Computed values

We ran MS-PBEl on CuSnBiTe (R3m) and found that its cell volume V (hexagonal axes) is 374.2 Å³ and its number of formula units Z is 3. We ran DFT (r2SCAN) on Ta3MnGa2C2 (P3m1) and found that its cell volume V (Z = 1) is 109.5 Å³. We ran r2SCAN+rVV10 on Li3RuNi3O8 (R-3m) and found that its cell volume V (hexagonal axes) is 415.8 Å³ and its number of atoms in the cell is 45. We ran r2SCAN+rVV10 on monoclinic Tl2BaSnS4 (thallium barium tin sulfide) (Cc, No. 9) and found that its cell volume V (Z = 4) is 898.6 Å³ and its volume per atom is 28.08 Å³. When orthorhombic GeTe2F12 (Pnnm, No. 58) is calculated with DFT (r2SCAN), the cell volume V (30 atoms) is 489.0 Å³ and the volume per atom is 16.30 Å³. We ran hybrid DFT (HSE06) on tetragonal intermetallic MnCo2In3 (P4/mmm, No. 123) (remark: doubtful) and found that its cell volume V (6 atoms) is 111.5 Å³. We ran DFT (r2SCAN) on trigonal Zn2Hg2STe3 (P3m1, No. 156) and found that its cell volume V (8 atoms) is 236.5 Å³ and its volume per atom is 29.56 Å³. When tetragonal SrC2 is calculated with r2SCAN0, the cell volume V (Z = 2) is 113.9 Å³. We ran DFT (r2SCAN) on cubic intermetallic SrMnIn3 (Pm-3m, No. 221) and found that its cell volume V is 136.2 Å³ and its number of atoms in the cell is 5. When orthorhombic NbPF (Cmmm, No. 65) is calculated with PET-MAD-S 1.6 (machine-learned potential), the cell volume V is 195.8 Å³ and the number of atoms in the cell is 12. When monoclinic AgCu2TeSe (P2_1/m, No. 11) is calculated with DFT (r2SCAN), the cell volume V (Z = 2) is 209.1 Å³. When monoclinic Cs2RbTlPd2S4 (Cm, No. 8) is calculated with DFT (r2SCAN), the cell volume V (20 atoms) is 565.6 Å³. We ran DFT (r2SCAN) on trigonal FeCoSi (iron cobalt silicide) (P-3m1, No. 164) and found that its cell volume V is 63.96 Å³, its number of formula units Z is 2 and its volume per atom is 10.66 Å³. We ran r2SCAN+rVV10 on half-Heusler ZrIrAs (F-43m) and found that its cell volume V is 227.6 Å³ and its number of formula units Z is 4. We ran DFT (r2SCAN) on rhombohedral PbP (lead phosphide) (R3m, No. 160) and found that its cell volume V (hexagonal axes) is 358.8 Å³ and its number of formula units Z is 6. We ran DFT (r2SCAN) on tetragonal SrBi2Ti2Nb2O12 (P-4m2, No. 115) and found that its cell volume V (19 atoms) is 245.7 Å³. When orthorhombic Ti2SnO6 (titanium tin oxide) (C222, No. 21) is calculated with DFT (PBE), the cell volume V is 386.0 Å³ and the number of atoms in the cell is 18. When orthorhombic intermetallic ZrHf2Nb (Pmm2, No. 25) is calculated with DFT (PBE), the cell volume V is 86.08 Å³ and the number of formula units Z is 1. When V3ZnCu (I4mm) is calculated with r2SCAN+SOC, the cell volume V (Z = 2) is 129.9 Å³. When trigonal intermetallic PtCu2Al3 (P-3m1, No. 164) is calculated with DFT (r2SCAN), the cell volume V (6 atoms) is 80.48 Å³. We ran MACE-MPA-0 (machine-learned potential) on monoclinic In2GaSb3 (indium gallium antimonide) (Cm, No. 8) and found that its cell volume V (24 atoms) is 812.0 Å³ and its volume per atom is 33.83 Å³. We ran r2SCAN+rVV10 on monoclinic BaSeS (C2, No. 5) and found that its cell volume V (Z = 4) is 373.9 Å³ and its volume per atom is 31.16 Å³. When orthorhombic Na2PdH3 (sodium palladium hydride) (Immm, No. 71) is calculated with r2SCANh, the cell volume V (24 atoms) is 346.8 Å³. When triclinic BaCdAs2O7 (P-1, No. 2) is calculated with DFT (PBEsol), the cell volume V is 322.7 Å³ and the number of atoms in the cell is 22. We ran SevenNet-l3i5 (machine-learned potential) on trigonal LaScO3 (lanthanum scandium oxide) (P3m1, No. 156) and found that its cell volume V is 71.22 Å³ and its number of atoms in the cell is 5. When tetragonal Sr2ZrTiO6 (strontium zirconium titanium oxide) (I4/m, No. 87) is calculated with DFT (PBE), the cell volume V is 263.2 Å³ and the number of formula units Z is 2. When Zr2Ir (I4/mcm) is calculated with DFT (PBEsol), the cell volume V is 235.0 Å³ and the number of atoms in the cell is 12. We ran DFT (PBEsol) on GaAl2As3 (P63mc) and found that its cell volume V (12 atoms) is 273.4 Å³. We ran rev-vdW-DF2 on monoclinic PbV2O6 (lead vanadium oxide) (C2/m, No. 12) and found that its cell volume V is 512.3 Å³ and its number of formula units Z is 4. We ran DFT (r2SCAN) on LaTaO4 (Cmc21) and found that its cell volume V is 329.1 Å³ and its number of atoms in the cell is 24. When tetragonal PaBeGe (protactinium beryllium germanide) (P4/nmm, No. 129) is calculated with DFT (r2SCAN), the cell volume V is 106.0 Å³ and the number of atoms in the cell is 6. We ran DFT (r2SCAN) on cubic KCmPd6 (Fm-3m, No. 225) and found that its cell volume V is 570.6 Å³ and its number of atoms in the cell is 32.